Calculated properties

DFT (PBEsol) predicts that Bi2GeTeO8 (P-1) has a volume of the conventional unit cell (Z = 1) of 146.9 Å³ and a volume per atom of 12.24 Å³.